DFT results

r2SCAN run on Fe2Pt6CuAg (Cm, no. 8) finished: volume of the conventional unit cell = 294.2 Å³, number of formula units Z = 2